1. O3-NaRhO2 in R-3m, Cl on O's site: r2SCAN with HSE06 band edges (remark: further charges may be stable) zero-phonon line for hole capture in charge state 0 2.11 eV, average phonon energy for hole capture in charge state 0 49 meV
2. LaYS3 in P21/m: r2SCAN clamped-ion dielectric permittivity ε(∞) 6.63, phonon contribution to the static permittivity 12.7, index of refraction (n) 2.57, birefringence δ 0.020, optical reflectivity at photon energies below Eg 0.194, electronic dipole polarizability 18.6 Å³ per formula unit
3. HfSc₂N in Immm, No. 71: r2SCAN+SOC mean density of states in a window of roughly ±0.2 eV centred on EF 0.738 states/eV per atom, average band velocity magnitude at EF 2.761 10⁵ m/s
4. Ga₇InSe₆S₂ in P3m1, No. 156, ε_[112̄0] = +1%, uniaxial: r2SCAN+D3(BJ) lowest zone-center optical phonon frequency (negative if imaginary) 11.95 cm⁻¹
5. F-43m SiC(100) on I4/mcm SrS2(001): r2SCAN+rVV10 work of separation per unit area 3.68 J m-2, minimum distance across the interface d_min 1.86 Å, interface dipole 0.88 eV
6. Ti3Be2Ge2 in Immm: r2SCAN incompressibility 135 GPa
7. Y3TaO7 in Cmcm: RS-DDH calculated widest gap in the density of states around EF 5.809 eV, calculated gap between the highest occupied and lowest unoccupied levels 5.809 eV
8. Zn₂CaF₆ in P3̄1m, No. 162, free carriers (electrons): r2SCAN with spin–orbit coupling Seebeck coefficient at 300 K and a carrier concentration of 1e+18 cm⁻³ -416 uV/K, Seebeck coefficient at 300 K and a carrier concentration of 1e+19 cm⁻³ -224 uV/K, Seebeck coefficient at 300 K and a carrier concentration of 1e+20 cm⁻³ -74 uV/K
9. Ru₂Ba₅O₁₀ in C222₁, No. 20: r2SCAN electron effective mass me* along the b direction 2.2 m_0, electron effective mass along [100] 6.3 m_0
10. Sn₃V₁₂As in Pmmm, No. 47: r2SCAN density of states at the Fermi level 0.90 per eV per atom
11. PdAuIn in Imma: HSE06 incompressibility 99 GPa
12. InCoMn₂(001) slab in Imm2, No. 44, outermost layer In, subsurface Mn: r2SCAN electron work function 4.4 eV
13. SnCe in Pm3̄m, No. 221: BLYP calculated energy gap 0.0 eV
14. Mg6CdO7 in R-3m: PBEsol lowest zone-center optical phonon frequency (negative if imaginary) 77.12 cm⁻¹, average electronic part of the relative permittivity 3.591, average lattice thermal conductivity at 300 K 13.82 W/m·K, 300 K lattice thermal conductivity (LTC) transverse to the c axis 17.01 W/m·K, phonon thermal conductivity along the c-axis at 300 K 7.462 W/m·K, directionally averaged lattice thermal conductivity at 300 K without isotope scattering 14.60 W/m·K
15. Zn₆PtPd in Fmmm, No. 69: r2SCAN volume-normalized absorption cross section of a small nanosphere in water (400–700 nm) 18 μm²/μm³, volume-normalized absorption cross section of a small nanosphere in water (700–1350 nm) 2.5 μm²/μm³
16. Sc₃C₂ in R3̄c, No. 167: r2SCAN magnetization 0.11 T, spin polarisation at the Fermi level 27 %
17. AlGa₅Y in P4/mmm, No. 123: r2SCAN minimum Ga–Al interatomic distance 2.67 Å, minimum Y–Ga interatomic distance 2.89 Å
18. Fe₅Hf₂SiB₂ in P4/mbm, No. 127: r2SCAN plasma frequency ωp 1.99 eV, square root of the mean-square Fermi velocity 2.04 ×10⁵ m/s, electrical resistivity times electron MFP 28.3 ×10⁻¹⁶ Ω m², ωp,min 1.59 eV, maximum Drude plasma frequency 2.62 eV, ρ × λ (best axis) 18.5 ×10⁻¹⁶ Ω m²
19. C12H17N4O6P in Pmn21: r2SCAN+rVV10 shifted to the HSE06 gap long-wavelength refractive index 1.72, clamped-ion dielectric permittivity ε(∞) 2.95, n(589 nm) 1.75, long-wavelength refractive-index anisotropy 0.106, birefringence Δn at 589 nm 0.122, Abbe number (νd) 28
20. chalcopyrite CuBS₂, vacancy on the S sublattice (V_S): r2SCAN with HSE06 band edges (remark: further charges may be stable) (0/2+) CTL above the VBM 0.77 eV, (0/2+) CTL below the CBM 1.99 eV, (−/0) CTL above the VBM 1.56 eV, (−/0) CTL below the CBM 1.20 eV, (2−/−) CTL above the VBM 2.29 eV, (2−/−) CTL below the CBM 0.47 eV
21. ScIr3B in Pm-3m: r2SCAN DOS(EF) (with SOC) 0.43 per eV per atom, atomization energy per atom with SOC 6.54 eV/atom
22. IrRuO₄(110) slab in I4₁md, No. 109, 11.2 Å thick: optB86b-vdW mean density of states in a window of roughly ±0.2 eV centred on EF 0.673 states/eV per atom
23. Pt₅FeSb in P4/mmm, No. 123: r2SCAN stiffness matrix element C11 269 GPa, stiffness matrix element C12 158 GPa, stiffness matrix element C13 171 GPa, stiffness matrix element C33 276 GPa, stiffness matrix element C44 84.7 GPa, stiffness matrix element C66 109 GPa
24. Tl2RaS2 in R-3m: r2SCAN+rVV10 electron band mass 0.48 m_0
25. Ti7In4 in R-3m: MACE-MPA-0 (machine-learned potential) c44 20.08 GPa, νH 0.361, longitudinal wave velocity of the polycrystalline aggregate 4.225 km/s, polycrystalline transverse sound velocity 1.970 km/s, Debye characteristic temperature from elastic data 246.3 K
26. SnIr₅Hf₂ in Pbam, No. 55: r2SCAN mean atomic volume 16 Å^3/atom
27. IrCo in Cm, No. 8: r2SCAN with spin–orbit coupling net spin magnetization 1.09 T
28. K₂SeBr₆ in Fm3̄m, No. 225: r2SCAN+rVV10 electron occupation of the 3p subshell per potassium atom 6.0, band center ε_3p − E_VBM of occupied K states -12.39 eV, electron occupation of the 4p subshell per selenium atom 3.2, electron occupation of the 4p subshell per bromine atom 5.4, band center ε_4p − E_VBM of occupied Br states -1.40 eV
29. cubic SrTiO3 in Pm-3m, holes: HSE06 with spin–orbit coupling Seebeck coefficient at 300 K and a carrier concentration of 1e+18 cm⁻³ 708 uV/K, Seebeck coefficient at 300 K and a carrier concentration of 1e+19 cm⁻³ 510 uV/K, Seebeck coefficient at 300 K and a carrier concentration of 1e+20 cm⁻³ 316 uV/K, Seebeck coefficient at 300 K and a carrier concentration of 1e+21 cm⁻³ 142 uV/K
30. Ga₂MgBiO₆ in C2/c, No. 15: r2SCAN shifted to the HSE06 gap calculated absorption onset relative to the band gap 0.20 eV, direct absorption onset at α = 10 μm⁻¹ 1.19 eV, direct-transition absorption coefficient α(589 nm) 1.9 per μm, ideal PCE at 0.5 μm absorber thickness (direct transitions only) 17.9 %
31. Ga₄RhNi₂La in R3̄m, No. 166: r2SCAN intensity reflection coefficient at 450 nm 50 %, intensity reflection coefficient at 550 nm 48 %, intensity reflection coefficient at 633 nm 51 %, intensity reflection coefficient at 650 nm 50 %
32. Ca₃As₂(0001) slab in P3̄m1, No. 164, outermost layer Ca, subsurface As, from the bulk band edges: r2SCAN+rVV10 surface ionisation energy 3.0 eV